DFT-r2SCAN run on Pb2LuSbO6 (space group C2/m, no. 12) finished: net magnetic moment = 0.00 μB/formula unit
DFT-r2SCAN run on Rb3BiS3 (space group P2_13, no. 198) finished: net magnetic moment = 0.00 μB per formula unit
r²SCAN+rVV10 run on Ga2SnTe (space group I-42d, no. 122) finished: net magnetic moment = 0.00 μB/formula unit
PBEsol+SOC run on Mn5Al6 (space group Immm, no. 71) finished: net magnetic moment = 12.20 μB per formula unit
DFT-r2SCAN run on Ti2Sn (space group P-62m, no. 189) (remark: the magnetic order is undecided) finished: magnetic moment = 0.00 μB per formula unit
DFT-r2SCAN run on chalcopyrite zinc germanium nitride finished: total magnetic moment = 0.00 μB per formula unit
DFT-PBE run on MgMnGe (space group P4/nmm) finished: total spin moment = 0.00 μB/formula unit
DFT-r2SCAN run on β-BaZn2As2 (space group I4/mmm) finished: net moment per formula unit = 0.00 μB
r²SCAN+D4 run on Bi7Te5 (space group P-3m1, no. 164) finished: magnetic moment = 0.00 μB/formula unit
DFT-r2SCAN run on La3ThNb8Al16 (space group P4/mmm, no. 123) finished: net moment = 0.00 μB/formula unit
DFT-r2SCAN run on Bi2FeO6 (space group P4_2/mnm, no. 136) finished: M_tot per f.u. = 0.00 Bohr magnetons
DFT-r2SCAN run on Rb2MgF4 (space group Fddd, no. 70) finished: magnetic moment per formula unit = 0.00 μB
HSEsol run on Tl2HgSiTe4 (space group I-42m) finished: total spin moment = 0.00 μB per formula unit
HSE06+D3 run on Ge2As2S6ClF (space group Cm, no. 8) finished: net moment = 0.00 μB/formula unit
DFT-PBEsol run on Ba10Ir3O18(O2) (space group C2, no. 5) finished: net moment per formula unit = 0.00 μB
DFT-PBEsol run on Zr2VAl3 (space group R-3m, no. 166) finished: magnetic moment per formula unit = 0.00 μB
DFT-r2SCAN run on RbNa(IO3)2 (space group P21/c) finished: net magnetic moment = 0.00 μB per formula unit
DFT-r2SCAN run on CdSb2O6 (space group P321, no. 150) finished: magnetic moment = 0.00 μB per formula unit
DFT-HSE06 run on Ti2Os (space group P-3m1, no. 164) finished: net moment per formula unit = 1.34 μB
DFT-HSE06 run on Ba2LaIrO6 (space group C2/m, no. 12) finished: magnetic moment per formula unit = 0.00 μB
DFT-HSE06 run on Fe3Pd2Pt4Ni3 (space group P2/m, no. 10) (remark: another spin order may be lower) finished: total spin moment per formula unit = 15.89 μB
r²SCAN+rVV10 run on KNi3In4 (space group R-3m, no. 166) finished: M_tot per f.u. = 0.00 Bohr magnetons
DFT-r2SCAN run on ZnCrN2 (space group Pna21) finished: total magnetic moment = 2.0 μB/formula unit
PBE+U run on Li2Fe3BiO8 (space group R-3m, no. 166) finished: magnetic moment per formula unit = 0.00 μB
DFT-r2SCAN run on V7Ni (space group I4/mmm, no. 139) finished: total magnetic moment = 0.00 μB per formula unit
DFT (LDA) run on CrRuGa (space group P3m1, no. 156) (remark: doubtful; another spin order may be lower) finished: total magnetic moment = 0.56 μB/formula unit
DFT-r2SCAN run on MgBe4N3 (space group P-31m) finished: net moment = 0.00 μB/formula unit
r²SCAN+rVV10 run on Y3Pd3InAl2 (space group Amm2) finished: net moment = 0.00 μB/formula unit
DFT-r2SCAN run on Ca2Co3P (space group R-3m, no. 166) (remark: another spin order may be lower) finished: total magnetic moment = 2.59 μB/formula unit
HSE06+D3 run on Heusler Co2VGa finished: magnetic moment per formula unit = 2.0 μB
DFT-r2SCAN run on calcium pyrosulfate (space group C2, no. 5) finished: total spin moment = 0.00 μB per formula unit
DFT-r2SCAN run on GdPdAgIn (space group F-43m, no. 216) finished: total magnetic moment = 0.00 μB per formula unit